Calculated properties

Compound & Symmetry & System & Functional & Remark & Result & expt. \\
\hline
Mn3 O8 Zn3 & #12 & - & r2SCAN+U & - & C$_{46}$ 22.8 GPa & - \\
NiRh3B2 & C2/m & - & r²SCAN & - & mean atomic volume 11 A^3/atom & - \\
Sn2PbGe3Te6 & P1 & - & SevenNet-l3i5 (machine-learned potential) & - & mean atomic volume 31 A^3/atom & - \\
Y2CoPdC & P4/mmm & - & r²SCAN & - & ρ(300 K) 12 uOhm cm & - \\
Ga1 Ge1 Pt1 Sc1 & #38 & - & r²SCAN & - & Sc 3d contribution to N(E$_F$) in states per eV per Sc atom 0.67; Pt 5d contribution to N(E$_F$) in states per eV per Pt atom 0.28; Ga 4s contribution to N(E$_F$) in states per eV per Ga atom 0.096; Ga 4p contribution to N(E$_F$) in states per eV per Ga atom 0.20; Ge 4s contribution to N(E$_F$) in states per eV per Ge atom 0.086; Ge 4p contribution to N(E$_F$) in states per eV per Ge atom 0.17 & - \\
α-Ti$_3$SiC$_2$ & - & - & r²SCAN & - & free-carrier plasma frequency 4.35 eV; rms band velocity at the Fermi level 4.87 ×10⁵ m/s; ρ·λ 15.1 ×10⁻¹⁶ Ω m²; smallest intraband plasma frequency 4.22 eV; plasma frequency along the direction where it is highest 4.42 eV; best-axis ρλ 14.4 ×10⁻¹⁶ Ω m² & - \\
Ag3 Mn3 S8 Ti1 & #166 & - & r2SCAN with spin–orbit coupling & - & silver orbital moment m$_{orb}$ for S ∥ c 0.008 Bohr magnetons; titanium orbital moment m$_{orb}$ for S ∥ c -0.005 Bohr magnetons; μ$_{orb}$ of Ag (spins ∥ a) 0.012 Bohr magnetons; μ$_{orb}$ of Ti (spins ∥ a) -0.006 Bohr magnetons & - \\
Ag3 Pd2 Sn1 & #5 & under 2.5 GPa pressure & r²SCAN & - & mean atomic volume 17 A^3/atom & - \\
K2IrF6 & P-3m1 & - & HSE & - & ε$_∞$ 2.28; optical refractive index 1.51; birefringence magnitude 0.032; below-bandgap Fresnel reflectance 0.041; electronic polarizability 9.41 Å³ per formula unit & - \\
Ag2CuTaTe4 & P-42m & - & r2SCAN+rVV10 and r2SCAN & - & Froehlich coupling parameter of the electron polaron 0.251; polaron binding energy E$_{pol}$ (electron) 3.6 meV; polaron-renormalized electron effective mass 1.0 m_0; Fröhlich α (holes) 0.190; binding energy E$_{pol}$ of a hole polaron 2.8 meV; hole-polaron mass m$_{pol}$ 0.57 m_0 & - \\
O6 Pd1 Te1 Zn1 & #163 & - & r2SCAN with spin–orbit coupling & - & intrinsic Seebeck coefficient along the a axis at 900 K -498 μV/K; S$_c$ (undoped, 900 K) 231 μV/K & - \\
Ag5 Zn7 & #12 & - & r²SCAN & - & Ag 4d contribution to N(E$_F$) in states per eV per Ag atom 0.040; Zn 3d contribution to N(E$_F$) in states per eV per Zn atom 0.005 & - \\
β-LiFePO$_4$ & - & - & r2SCAN+U shifted to the HSE06 gap & - & refractive index extrapolated to infinite wavelength 1.72; ε$_∞$ 2.97; RI at 589 nm 1.74; optical anisotropy Δn in the long-wavelength limit 0.023; birefringence (λ = 589 nm) 0.024; V-number 58 & LiFePO4 (triphylite, Pnma): refractive index = 1.7 (at 589 nm, greatest principal value), size of the birefringence = 0.008 \\
Mo2 Si2 Te7 & #5 & - & r2SCAN+rVV10 & - & formation energy per atom -0.2 eV/atom & - \\
Am1 Na5 O6 & #12 & - & r²SCAN & without LO-TO splitting & maximum zone-center phonon frequency (no LO-TO splitting) 657 cm-1 & - \\
monazite-type YPO$_4$ & - & (011)-oriented surface, outermost layer O, subsurface O and YP & r²SCAN & - & E$_{surf}$ 0.6 J m⁻² & - \\